First-principles data

NbMnP (Pnma) by r²SCAN => shear modulus 119 GPa, Young's modulus 293 GPa
AgRhSe<sub>2</sub> (R-3m), hole-type charge carriers by r2SCAN+SOC (remark: The undoped crystal's own electrons and holes change the coefficient by 10 μV/K or more up to 10¹⁸ per cm³ at 300 K, up to 10²⁰ at 600 K and up to 10²⁰ at 900 K, and the second set's often at heavier doping and lower temperature too. Those values, of which some even have their sign reversed, hang on the gap, and on giving electrons and holes the same relaxation time. r2SCAN usually makes a gap too narrow. HSE06 gives these bands a gap of 0.70 eV) => highest power factor over relaxation time (300 K) 9.3 ×10¹⁰ W/(m K² s), highest power factor over relaxation time (600 K) 23 ×10¹⁰ W/(m K² s), highest power factor over relaxation time (900 K) 38 ×10¹⁰ W/(m K² s)
Ti<sub>2</sub>CrNiIr<sub>2</sub>Al<sub>2</sub> (P-4m2) by r2SCAN+SOC => magnetic anisotropy constant -0.93 MJ/m³, magnetic anisotropy energy -0.32 meV per magnetic atom, spin magnetisation 0.10 T
MnHfN2 (Pna21) by r²SCAN => energy of formation -1.3 eV per atom
Ba<sub>4</sub>Ga<sub>2</sub>O<sub>7</sub> (P2<sub>1</sub>/c), vacancy on the barium sublattice (VBa), 4e Wyckoff site, (x, y, z) = (0.25, 0.55, 0.79) by HSE => transition level above valence band (+2/+1) 0.35 eV, transition level below conduction band (+2/+1) 4.69 eV
Ag<sub>5</sub>(PO<sub>4</sub>)Te (P4/nmm) by r2SCAN+SOC (remark: The undoped crystal's own electrons and holes change the coefficient by 10 μV/K or more up to 10¹⁹ per cm³ at 900 K, and the second set's often at heavier doping and lower temperature too. Those values hang on the gap, and on giving electrons and holes the same relaxation time. r2SCAN usually makes a gap too narrow. HSE06 gives these bands a gap of 1.37 eV) => undoped Seebeck coefficient (600 K) -79 μV/K, undoped Seebeck coefficient (900 K) -33 μV/K
Au1 Dy1 Ni4 (F$\bar{4}$3m) by r²SCAN => absorption of a small sphere in water (400 to 700 nm) 20 μm²/μm³, absorption of a small sphere in water (700 to 1350 nm) 3.6 μm²/μm³
RbNaAg<sub>2</sub>Se<sub>2</sub> (P-3m1) by r2SCAN+rVV10 shifted to the HSE06 gap => refractive index at long wavelengths 2.55, electronic permittivity 6.51, refractive index at 589 nm 2.68, birefringence at long wavelengths 0.481, birefringence at 589 nm 0.398, onset of direct absorption at 1 per μm 1.04 eV
Hf<sub>2</sub>TaCo<sub>2</sub> (Immm) by r²SCAN => quadrupole coupling size (Ta) 2382 MHz, highest NQR line (Ta) 509 MHz, field gradient Vzz (Co) 0.75 ×10²¹ V/m², field gradient's asymmetry (Co) 0.20, quadrupole coupling size (Co) 7.65 MHz, highest NQR line (Co) 1.63 MHz
amorphous Si81Zr19 oxide by r2SCAN with HSE06's shift (remark: a learned potential made the glass) => calculated Tauc gap 6.050 eV, refractive index at 633 nm 1.587
BaIrZn<sub>2</sub>In (P4/mmm) by r²SCAN => absorption of a small sphere in water (400 to 700 nm) 10 μm²/μm³, absorption of a small sphere in water (700 to 1350 nm) 4.4 μm²/μm³
Ca<sub>4</sub>IrGa<sub>3</sub> (Pmm2) by r²SCAN => width of hyperbolic range 0.00 eV, mean interband ε2 from 800 to 2500 nm 27